## CrNb2O6 (C2/c)
DFT (r2SCAN) results
critical temperature for antiferromagnetic order: 39 K
T_MFA: 267 K
Curie-Weiss temperature θ_CW: -266 K
spin-wave bandwidth: 35 meV
max. magnon speed: 15 km s⁻¹

## PdB₂O₄ (I-42d), erbium dopant on a palladium site, 4a site at (0, 0, 0)
r2SCAN with HSE06 band edges results
remark: further charges may be stable
300 K emission peak width (FWHM) for capture of a VBM hole by the 0 charge state: 0.56 eV

## SrCa2GeN (P4/mmm)
DFT (r2SCAN) results
shortest Ca–N distance: 2.40 Å
shortest Sr–N distance: 2.59 Å
shortest Sr–Ge distance: 3.39 Å

## ScPSe2S2 (0 0 1) (P-1), S termination above Se, from the bulk band edges
r2SCAN+rVV10 results
CBM depth below vacuum: 4.76 eV

## NpTm2Rb2S6 (C2/m), 237Np Mössbauer spectrum
r2SCAN+rVV10 results
Np isomer shift relative to NpAl2: -4 mm/s

## AgCu4Sr (Cmmm)
r2SCAN, with independent particles results
thin-film extinction coefficient (k) at λ = 248 nm: 1.59
thin-film refractive index (n) at λ = 248 nm: 1.18

## Sn2Zn2SbP3 (C2), electrons
HSE06 + spin-orbit coupling results
thermoelectric power at room temperature and a carrier density of 1e+18 cm⁻³: -217 μV/K
thermoelectric power at room temperature and a carrier density of 1e+19 cm⁻³: -93 μV/K
thermoelectric power at room temperature and a carrier density of 1e+20 cm⁻³: -62 μV/K

## MgLi3Na3I8 (R-3m)
r2SCAN+rVV10 results
energy above the ground-state hull: 8 meV/atom
atomization energy per atom: 2.82 eV/atom
density: 4.03 g/cc
formation energy per atom including spin-orbit coupling: -1.356 eV/atom

## Hf2MnIr (P4/mmm)
DFT (r2SCAN) results
interband contribution to ε_2 at 0.5 eV: 66
interband contribution to ε_2 at 0.75 eV: 40
interband contribution to ε_2 at 1 eV: 30
interband contribution to ε_2 at 1.25 eV: 27
interband contribution to ε_2 at 1.5 eV: 24
interband contribution to ε_2 at 2 eV: 19

## Zn6Sr4F19 (I23)
DFT (r2SCAN) results
mean atomic volume: 13.0 Å3/atom

## Ga12FeTb4 (Im-3m)
DFT (r2SCAN) results
Tb 5d orbital occupancy per atom: 2.5
Tb 5d-band center vs. E_F (occupied states): -2.79 eV
Fe 3d orbital occupancy per atom: 6.7
Fe 3d-band center vs. E_F (occupied states): -2.72 eV
Ga 4s orbital occupancy per atom: 1.1
Ga 4s-band center vs. E_F (occupied states): -6.37 eV

## GaPO3Se (P1)
DFT (r2SCAN) results
energy above the ground-state hull: 87 meV/atom
atomization energy per atom: 4.64 eV/atom
density: 3.55 g/cc

## Ir12Sr2Si7 (P-6)
DFT (r2SCAN) results
heat of formation: -0.73 eV/atom

## ZnPd5V (P4/mmm)
DFT (r2SCAN) results
critical temperature for antiferromagnetic order: 527 K
T_MFA: 661 K
spin-wave bandwidth: 350 meV
max. magnon speed: 110 km s⁻¹

## Al(OH)2Cl·2H2O (C2/c)
r2SCAN+rVV10 and r2SCAN results
ν of the strongest IR band: 3484 cm-1
intensity of the strongest IR band: 2444 km/mol
total integrated IR intensity: 10113 km/mol
maximum polar-mode LO frequency ω_LO: 3758 cm-1

## InPd (Pm-3m), ε_biax = +2% in the (111) plane
PET-MAD-S 1.6 (machine-learned potential) results
mean atomic volume: 18.0 Å3/atom

## Co2Sc7Te2 (Imm2)
DFT (r2SCAN) results
remark: metallic, and in good metals electrons carry most of the heat
B/G: 2.21
longitudinal speed of sound: 4.95 km s⁻¹
S-wave velocity V_S: 2.63 km s⁻¹
average sound velocity: 2.93 km s⁻¹
Debye temperature (Θ_D): 315 K
amorphous limit of the lattice thermal conductivity: 0.74 W/mK

## Ga2Yb (P6_3/mmc)
r2SCAN + spin-orbit coupling results
remark: The undoped crystal's own electrons and holes change the coefficient by 10 μV/K or more up to 10²¹ per cm³ at 300 K, up to 10²¹ at 600 K and up to 10²¹ at 900 K, and the second set's often at heavier doping and lower temperature too. Those values, of which some even have their sign reversed, hang on the overlap, and on giving electrons and holes the same relaxation time. r2SCAN can close a real gap
intrinsic thermopower at room temperature with a scattering rate proportional to the density of states: -93 μV/K
intrinsic thermopower at 600 K with a scattering rate proportional to the density of states: -91 μV/K
intrinsic thermopower at 900 K with a scattering rate proportional to the density of states: -66 μV/K

## MnLaBaF7 (P2_12_12_1)
r2SCAN+U results
theoretical VBM–CBM gap: 5.15 eV

## GaCu5Zr (P4/mmm)
DFT (PBEsol) results
remark: without LO-TO splitting
ω_max(Γ): 247 cm-1

## MgLaPd2Al (P4/nmm), (100) surface, 6.4 Å film
DFT (r2SCAN) results
mean nearest-neighbour distance: 2.657 Å
film thickness t from the outermost nuclear positions: 4.537 Å
shortest interatomic contact: 2.423 Å

## Au8Pd4Ba (I4/mmm)
DFT (r2SCAN) results
DOS(E_F): 0.35 per eV per atom

## SnZnAsP (R3m), calculated at 300 K
DFT (r2SCAN) results
phonon frequency at which cumulative κ_lat reaches 50% of the total: 45 cm-1
phonon frequency at which cumulative κ_lat reaches 90% of the total: 88 cm-1

## Al7Sr6O16F (I-42d)
hybrid DFT (HSE06) results
theoretical VBM–CBM gap: 5.26 eV